DFT results

At the r2SCAN level, Hf2Nb2Ga [I4/mmm, tetragonal] shows a unit cell volume of 188.6 Å³ and a number of atoms in the cell of 10.
According to HSE06+D3, W2ZrS5Te [Cm] has a cell volume V (18 atoms) of 379.8 Å³.